zinc thioaluminate in Fd-3m, #227 | DFT (r2SCAN) | field gradient's asymmetry (S): 0.00 | quadrupole coupling size (S): 4.82 MHz | highest NQR line (S): 2.41 MHz
Ag4AlZn3 in P4/mmm, #123 | DFT (r2SCAN) | colour CIELAB (L*): 86 | colour CIELAB (a*): 0.00 | colour CIELAB (b*): 0.00 | colour CIELAB (C*): 0.00
MgNi2P in Pnma | DFT (r2SCAN) | rms displacement along one axis at 298 K (Mg): 0.089 Å | rms displacement along one axis at 298 K (Ni): 0.079 Å | rms displacement along one axis at 298 K (P): 0.068 Å
N3SnSr2Y in C2/m, #12 | DFT (r2SCAN) | calculated least direct gap: 1.44 eV
AcIBr2 in Cmcm | r2SCAN+rVV10 | distance to the next valence band: 0.13 eV
GaSn2Sr2 in C2/m, #12 | DFT (r2SCAN) | elastic constant (C11): 57.8 GPa | elastic constant (C12): 28.9 GPa | elastic constant (C13): 14.8 GPa | elastic constant (C22): 63.6 GPa | elastic constant (C23): 26.2 GPa | elastic constant (C33): 84.0 GPa
Au8Pd2Sc in C2/m, #12 | DFT (r2SCAN) | states at the Fermi level: 0.39 per eV per atom
NiSe3Y4 in Cmmm, #65 | DFT (r2SCAN) | log moment slope with log volume: 2.56 | hydrostatic bulk modulus: 71.2 GPa